Compound  Symmetry  Method  Energy above hull (E_hull) [meV atom⁻¹]  Cohesive energy [eV atom⁻¹]  Fermi-level density of states [per eV per atom]  Bare electronic specific heat coefficient γ [mJ/(mol K²)]  Crystal density [g/cm3]
orthorhombic Sr3Ag2Zn9  Immm  DFT-r2SCAN  49  1.96  0.38  12.5  6.27